{"formula": "CuBiIn4", "sg": "P4/mmm", "xc": "WC", "cell volume V [Å³]": 156.6, "number of atoms in the cell": 6, "volume per atom [Å³]": 26.10}
{"formula": "rhombohedral Ga2InLuO6", "sg": "R3, #146", "xc": "MACE-MPA-0 (machine-learned potential)", "cell volume V (hexagonal axes, 30 atoms) [Å³]": 349.4}
{"formula": "orthorhombic GaCoB", "sg": "Cmcm, #63", "xc": "DFT-r2SCAN", "cell volume V [Å³]": 125.9, "number of formula units Z": 4}
{"formula": "ZnCd5O6", "sg": "P31m", "xc": "SevenNet-l3i5 (machine-learned potential)", "cell volume V [Å³]": 194.8, "number of atoms in the cell": 12}
{"formula": "SrLaPt2Zn2", "sg": "P-3m1", "xc": "DFT-r2SCAN", "cell volume V [Å³]": 138.3, "number of atoms in the cell": 6, "volume per atom [Å³]": 23.06}
{"formula": "cubic Cd3Ni", "sg": "Pm-3m, #221", "xc": "DFT-PBEsol", "cell volume V [Å³]": 68.66, "number of atoms in the cell": 4, "volume per atom [Å³]": 17.17}
{"formula": "triclinic AuCd8Hg7Te8S8", "sg": "P1, #1", "xc": "r²SCAN+rVV10", "cell volume V (Z = 1) [Å³]": 934.1, "volume per atom [Å³]": 29.19}
{"formula": "rhombohedral InAgSTe", "sg": "R3m, #160", "xc": "PET-OMat-S (machine-learned potential)", "cell volume V (hexagonal axes) [Å³]": 365.3, "number of formula units Z": 3, "volume per atom [Å³]": 30.44}
{"formula": "monoclinic GaCuSTe", "sg": "Cc, #9", "xc": "MACE-MPA-0 (machine-learned potential)", "cell volume V (16 atoms) [Å³]": 375.4, "volume per atom [Å³]": 23.46}
{"formula": "matlockite-type BaFBr", "sg": "P4/nmm, #129", "xc": "DFT-r2SCAN", "cell volume V [Å³]": 152.5, "number of atoms in the cell": 6}
{"formula": "cubic Mn8N", "sg": "Fm-3m, #225", "xc": "PET-OMat-S (machine-learned potential)", "cell volume V [Å³]": 382.7, "number of atoms in the cell": 36}
{"formula": "monoclinic AgLa3O6", "sg": "P2/m, #10", "xc": "DFT-r2SCAN", "cell volume V [Å³]": 154.5, "number of formula units Z": 1}
{"formula": "rhombohedral ZnSnSeTe", "sg": "R3m, #160", "xc": "rVV10", "cell volume V (hexagonal axes) [Å³]": 716.8, "number of atoms in the cell": 24}
{"formula": "hexagonal In2SrAs2", "sg": "P63/mmc, #194", "xc": "r²SCAN+D4", "cell volume V [Å³]": 282.1, "number of formula units Z": 2}
{"formula": "monoclinic MoVTa8", "sg": "Cm, #8", "xc": "MACE-MPA-0 (machine-learned potential)", "cell volume V (Z = 2) [Å³]": 349.7}
{"formula": "hexagonal NiFe", "sg": "P63/mmc, #194", "xc": "DFT-r2SCAN", "cell volume V [Å³]": 44.84, "number of atoms in the cell": 4}